monoclinic Cu2CdGeSe3S (Cm, monoclinic) by DFT-r2SCAN => copper 3d occupation number per atom 9.8, copper 3d band centre (filled states only, valence band top at zero) -1.90 eV, cadmium 4d occupation number per atom 10, cadmium 4d band centre (filled states only, valence band top at zero) -9.01 eV, germanium 4s occupation number per atom 1.3, germanium 4s band centre (filled states only, valence band top at zero) -10.29 eV
orthorhombic La3SnN2 (Pmmn, orthorhombic) by r²SCAN+rVV10 => lanthanum 5d occupation number per atom 1.7, centroid of the occupied La 5d PDOS (EF = 0) -2.06 eV, lanthanum 4f occupation number per atom 0.2, centroid of the occupied La 4f PDOS (EF = 0) -1.44 eV, tin 5s occupation number per atom 1.5, centroid of the occupied Sn 5s PDOS (EF = 0) -6.36 eV
LaRhGa2Al4 (P4/mmm) by DFT-r2SCAN => lanthanum 5d occupation number per atom 2.2, centroid of the occupied La 5d PDOS (EF = 0) -2.48 eV, lanthanum 4f occupation number per atom 0.2, centroid of the occupied La 4f PDOS (EF = 0) -1.47 eV, rhodium 4d occupation number per atom 8.6, centroid of the occupied Rh 4d PDOS (EF = 0) -3.12 eV
cubic TiPdAuIn (F-43m, cubic) by DFT-r2SCAN => titanium 3d occupation number per atom 2.8, centroid of the occupied Ti 3d PDOS (EF = 0) -1.93 eV, palladium 4d occupation number per atom 9.3, centroid of the occupied Pd 4d PDOS (EF = 0) -3.30 eV, gold 5d occupation number per atom 9.6, centroid of the occupied Au 5d PDOS (EF = 0) -5.41 eV
orthorhombic Mg5AgGa2 (Pbam, orthorhombic) by DFT-r2SCAN => silver 4d occupation number per atom 9.9, centroid of the occupied Ag 4d PDOS (EF = 0) -5.57 eV, gallium 4s occupation number per atom 1.7, centroid of the occupied Ga 4s PDOS (EF = 0) -6.09 eV, gallium 4p occupation number per atom 3.4, centroid of the occupied Ga 4p PDOS (EF = 0) -2.57 eV
monoclinic BiSb2 (C2/m, monoclinic) by r²SCAN+rVV10 => antimony 5p occupation number per atom 3.2, centroid of the occupied Sb 5p PDOS (EF = 0) -3.10 eV
monoclinic LaSn3S6 (P2_1/m, monoclinic) by r²SCAN+rVV10 => sulfur 3p occupation number per atom 4.6, centroid of the occupied S 3p PDOS (EF = 0) -3.39 eV
orthorhombic Nd2SnS5 (Pbam, orthorhombic) by DFT-r2SCAN => neodymium 5d occupation number per atom 1.8, tin 5s occupation number per atom 1.2, tin 5s band centre (filled states only, valence band top at zero) -8.19 eV, tin 5p occupation number per atom 1.9, sulfur 3p occupation number per atom 4.7, sulfur 3p band centre (filled states only, valence band top at zero) -2.61 eV
LuCu4Al8 (I4/mmm) by DFT-r2SCAN => lutetium 5d occupation number per atom 2.6, centroid of the occupied Lu 5d PDOS (EF = 0) -2.95 eV, lutetium 4f occupation number per atom 14, centroid of the occupied Lu 4f PDOS (EF = 0) -5.32 eV, copper 3d occupation number per atom 9.7, centroid of the occupied Cu 3d PDOS (EF = 0) -4.47 eV
cubic CoRuZnSn (F-43m, cubic) by DFT-r2SCAN => tin 5s occupation number per atom 1.3, centroid of the occupied Sn 5s PDOS (EF = 0) -8.70 eV, tin 5p occupation number per atom 3.0, centroid of the occupied Sn 5p PDOS (EF = 0) -4.29 eV
triclinic C10H8N2S (P-1, triclinic) by r²SCAN+rVV10 => carbon 2p occupation number per atom 2.8, carbon 2p band centre (filled states only, valence band top at zero) -4.96 eV, hydrogen 1s occupation number per atom 0.7, hydrogen 1s band centre (filled states only, valence band top at zero) -5.91 eV, nitrogen 2p occupation number per atom 3.6, nitrogen 2p band centre (filled states only, valence band top at zero) -3.36 eV
KBiP2S7 (P21/c) by r²SCAN+rVV10 => sulfur 3p occupation number per atom 4.6, sulfur 3p band centre (filled states only, valence band top at zero) -2.14 eV
TiVGe (I4/mmm) by DFT-r2SCAN => titanium 3d occupation number per atom 3.0, centroid of the occupied Ti 3d PDOS (EF = 0) -1.62 eV, vanadium 3d occupation number per atom 4.0, centroid of the occupied V 3d PDOS (EF = 0) -1.66 eV, germanium 4s occupation number per atom 1.4, centroid of the occupied Ge 4s PDOS (EF = 0) -9.29 eV
monoclinic C9H5AsS2 (P2_1/c, monoclinic) by r²SCAN+rVV10 => arsenic 4p occupation number per atom 2.9, arsenic 4p band centre (filled states only, valence band top at zero) -3.00 eV, sulfur 3p occupation number per atom 3.9, sulfur 3p band centre (filled states only, valence band top at zero) -4.33 eV
CsLaSiSe4 (P21) by r²SCAN+rVV10 => selenium 4p occupation number per atom 4.7, selenium 4p band centre (filled states only, valence band top at zero) -1.70 eV
rhombohedral Rh2AuSi4 (R-3m, rhombohedral) by DFT-r2SCAN => rhodium 4d occupation number per atom 8.4, centroid of the occupied Rh 4d PDOS (EF = 0) -3.79 eV, gold 5d occupation number per atom 9.5, centroid of the occupied Au 5d PDOS (EF = 0) -5.43 eV, silicon 3p occupation number per atom 2.7, centroid of the occupied Si 3p PDOS (EF = 0) -4.26 eV
hexagonal Pd6AuIn (P-6m2, hexagonal) by DFT-r2SCAN => palladium 4d occupation number per atom 9.4, centroid of the occupied Pd 4d PDOS (EF = 0) -2.33 eV, gold 5d occupation number per atom 9.7, centroid of the occupied Au 5d PDOS (EF = 0) -4.10 eV, indium 5s occupation number per atom 1.1, centroid of the occupied In 5s PDOS (EF = 0) -6.34 eV
orthorhombic Mg14GaSi (Amm2, orthorhombic) by DFT-r2SCAN => gallium 4s occupation number per atom 1.7, centroid of the occupied Ga 4s PDOS (EF = 0) -5.92 eV, gallium 4p occupation number per atom 3.2, centroid of the occupied Ga 4p PDOS (EF = 0) -2.87 eV, silicon 3p occupation number per atom 3.8, centroid of the occupied Si 3p PDOS (EF = 0) -2.84 eV
cubic NbCo7 (Fm-3m, cubic) by DFT-r2SCAN => niobium 4d occupation number per atom 4.4, centroid of the occupied Nb 4d PDOS (EF = 0) -3.83 eV, cobalt 3d occupation number per atom 7.8, centroid of the occupied Co 3d PDOS (EF = 0) -2.75 eV
monoclinic RhSnS4 (C2/m, monoclinic) by r²SCAN+rVV10 => rhodium 4d occupation number per atom 7.7, centroid of the occupied Rh 4d PDOS (EF = 0) -2.54 eV, tin 5s occupation number per atom 1.2, centroid of the occupied Sn 5s PDOS (EF = 0) -7.50 eV, tin 5p occupation number per atom 2.0, sulfur 3p occupation number per atom 4.4
monoclinic Y3Cu2Sn4 (C2/m, monoclinic) by DFT-r2SCAN => yttrium 4d occupation number per atom 2.1, centroid of the occupied Y 4d PDOS (EF = 0) -2.20 eV, copper 3d occupation number per atom 9.7, centroid of the occupied Cu 3d PDOS (EF = 0) -3.42 eV, tin 5s occupation number per atom 1.3, centroid of the occupied Sn 5s PDOS (EF = 0) -8.01 eV
tetragonal ErMo(CN)8·4H2O (P4/nmm, tetragonal) by r²SCAN+rVV10 => erbium 5d occupation number per atom 1.2, erbium 5d band centre (filled states only, valence band top at zero) -3.78 eV, molybdenum 4d occupation number per atom 4.7, molybdenum 4d band centre (filled states only, valence band top at zero) -4.04 eV, carbon 2p occupation number per atom 2.5, carbon 2p band centre (filled states only, valence band top at zero) -3.11 eV
tetragonal Zr10WSb5 (I422, tetragonal) by DFT-r2SCAN => antimony 5p occupation number per atom 3.6, centroid of the occupied Sb 5p PDOS (EF = 0) -3.70 eV
rhombohedral CaCu5 (R32, rhombohedral) by DFT-r2SCAN => copper 3d occupation number per atom 9.8, centroid of the occupied Cu 3d PDOS (EF = 0) -2.95 eV
Zr3PtCu2Al3 (P-62m) by DFT-r2SCAN => aluminum 3p occupation number per atom 2.5, centroid of the occupied Al 3p PDOS (EF = 0) -2.98 eV
triclinic C12H9NO3 (P-1, triclinic) by r²SCAN+rVV10 => nitrogen 2p occupation number per atom 1.8, nitrogen 2p band centre (filled states only, valence band top at zero) -8.48 eV
orthorhombic Ag2AuZn3 (Fmmm, orthorhombic) by DFT-r2SCAN => silver 4d occupation number per atom 9.9, centroid of the occupied Ag 4d PDOS (EF = 0) -5.10 eV, gold 5d occupation number per atom 9.8, centroid of the occupied Au 5d PDOS (EF = 0) -4.95 eV, zinc 3d occupation number per atom 10, centroid of the occupied Zn 3d PDOS (EF = 0) -7.79 eV
monoclinic Ba6P2NF3 (C2/m, monoclinic) by r²SCAN+rVV10 => fluorine 2p occupation number per atom 5.7, fluorine 2p band centre (filled states only, valence band top at zero) -5.52 eV
monoclinic Ca2GaSn2 (C2/m, monoclinic) by DFT-r2SCAN => gallium 4s occupation number per atom 1.3, centroid of the occupied Ga 4s PDOS (EF = 0) -6.71 eV, gallium 4p occupation number per atom 2.4, centroid of the occupied Ga 4p PDOS (EF = 0) -3.46 eV, tin 5s occupation number per atom 1.5, centroid of the occupied Sn 5s PDOS (EF = 0) -7.43 eV
hexagonal Gd3Ag3Ge2Si (P-62m, hexagonal) by DFT-r2SCAN => germanium 4s occupation number per atom 1.4, centroid of the occupied Ge 4s PDOS (EF = 0) -8.63 eV, germanium 4p occupation number per atom 3.2, centroid of the occupied Ge 4p PDOS (EF = 0) -2.26 eV, silicon 3p occupation number per atom 3.3, centroid of the occupied Si 3p PDOS (EF = 0) -2.59 eV
GaAl3N4 (Pm) by DFT-r2SCAN => nitrogen 2p occupation number per atom 4.5, nitrogen 2p band centre (filled states only, valence band top at zero) -2.39 eV
Au2SbF8 (C2/m) by r²SCAN+rVV10 => fluorine 2p occupation number per atom 5.6, centroid of the occupied F 2p PDOS (EF = 0) -4.41 eV